Calculated properties

LaRbO2 (R-3m); DFT (PBEsol); static dielectric constant: 19.3
Mo7La7O30 (R-3); r2SCAN+U; specific heat at 300 K: 0.402 J/(g K)
C12H12ClCuN5O6 (P-1); r2SCAN+rVV10; electron density of states mass: 22 m_e; effective density of conduction states at 300 K: 2.7e+21 per cm³; distance to the next conduction band of its spin: 0.83 eV; hole density of states mass: 19 m_e; effective density of valence states at 300 K: 2.1e+21 per cm³; distance to the next valence band of its spin: 0.01 eV
Co2Fe3Mn(0 1 0) (Cmmm), film thickness 11.9 Å; DFT (PBEsol); density of states within about 0.2 eV of the Fermi level: 1.059 states/eV per atom; spin polarisation near the Fermi level: 20.16 %; largest spin moment on one atom: 2.807 μB
CuMg2GaS4 (I-4); DFT (PBEsol) (remark: doubtful); hole mass (harmonic mean over directions): 0.739 m_e
Al4IrY2Ge2 (I4/mmm); r2SCAN meta-GGA; unscreened plasma energy of free electrons: 3.21 eV; least unscreened plasma energy over polarisations: 1.83 eV; lowest plasmon: 16.21 eV; sunlight absorbed by an opaque piece: 51 %; daylight through a 10 nm film: 30 %; width of hyperbolic range: 0.14 eV
Cu4Y3Si4 (Immm); r2SCAN meta-GGA; permittivity at 633 nm (ε1): -0.72; permittivity at 633 nm (ε2): 11
Mg3Y9C2 (P-3m1); r2SCAN meta-GGA; shear modulus: 25.3 GPa; Young's modulus: 65.6 GPa; Poisson ratio: 0.30; density: 3.96 g/cm³; hydrostatic bulk modulus: 53.5 GPa; universal anisotropy index: 2.6
Xe (Im-3m); LDA+SOC; theoretical band gap: 5.38 eV [experiment: Xe (solid, Fm-3m): band gap 9.3 eV (55 K)]
LiNbO3-type TiZnO3 (R3c), +1.5% biaxial strain parallel to (0001); DFT (PBEsol); energy relative to the unstrained cell: 5.345 meV/atom; mean in-plane stress, positive in tension: 5.548 GPa
RuHCl5 (C2/c); HSE06 hybrid DFT; theoretical band gap: 1.91 eV
Y3AuGa12 (P4/mmm); r2SCAN meta-GGA; plasma frequency: 4.84 eV; rms Fermi velocity: 7.26 ×10⁵ m/s; resistivity times mean free path: 16.3 ×10⁻¹⁶ Ω m²; lowest plasma frequency: 3.42 eV; highest plasma frequency: 5.41 eV; resistivity times mean free path along best axis: 13.5 ×10⁻¹⁶ Ω m²
C9H7ClF3NO4S (P-1); r2SCAN+rVV10; theoretical least direct gap: 3.11 eV
single-layer GaS supported on ZrN(100); r2SCAN+rVV10 (remark: the sheet didn't stay whole); unrelaxed work of separation: 1.754 J/m²; spacing: 2.76 Å; work function of the contact: 2.150 eV; change of vacuum level on adding the sheet: 1.990 eV
W2RuNi (P4/mmm); HSE06 hybrid DFT (remark: without LO-TO splitting); highest zone-center phonon frequency: 251 cm⁻¹
CsKAu2 (Amm2); r2SCAN shifted to the HSE06 gap+SOC; refractive index at 589 nm (along a): 3.24; refractive index at 589 nm (along b): 2.80; refractive index at 589 nm (along c): 2.59
CuBaO2 (P3121); r2SCAN+U; electrons per atom (filled shells, Ba 5p): 5.9; band centre from the valence band top (filled shells, Ba 5p): -11.41 eV; electrons per atom (filled shells, Cu 3d): 9.2; band centre from the valence band top (filled shells, Cu 3d): -3.68 eV; electrons per atom (filled shells, O 2p): 5.3; band centre from the valence band top (filled shells, O 2p): -2.37 eV
TiV2Ir (P42/mmc); r2SCAN meta-GGA; resistivity times mean free path along worst axis: 15.3 ×10⁻¹⁶ Ω m²
1T-PdSe2 (P-3m1), at 5 GPa; r2SCAN-L; density of states within about 0.2 eV of the Fermi level: 0.410 states/eV per atom
NiS(10-11)/NiF2(100) interface; r2SCAN+rVV10 with HSE06 band edges (remark: this method failed a lab check: a barrier's change between two metals on one substrate); electron barrier: 2.41 eV; hole barrier: 3.58 eV
Ga10Rh3IrBa2 (Cm); r2SCAN meta-GGA; density of states within about 0.4 eV of the Fermi level: 0.424 states/eV per atom; energy of mixing from BaIr2Ga5 and BaRh2Ga5 in the Immm structure: -0.155 meV/atom
BiLiSr (P63/mmc); DFT (PBEsol); lowest optical phonon at the zone centre (negative if imaginary): 55.35 cm⁻¹
Sc2LaTe4 (Cmcm); r2SCAN+rVV10; formation energy: -1.57 eV per atom
GaIrLi2 (F-43m), p-type carriers; r2SCAN+SOC (remark: The undoped crystal's own electrons and holes change the coefficient by 10 μV/K or more up to 10²¹ per cm³ at 300 K, up to 10²¹ at 600 K and up to 10²¹ at 900 K, and the second set's often at heavier doping and lower temperature too. Those values, of which some even have their sign reversed, hang on the overlap, and on giving electrons and holes the same relaxation time. HSE06 gives these bands no gap); Seebeck coefficient at 900 K (doping 1e+18 per cm³): -13 μV/K; Seebeck coefficient at 900 K (doping 1e+19 per cm³): -13 μV/K; Seebeck coefficient at 900 K (doping 1e+20 per cm³): -13 μV/K; Seebeck coefficient at 900 K (doping 1e+21 per cm³): -14 μV/K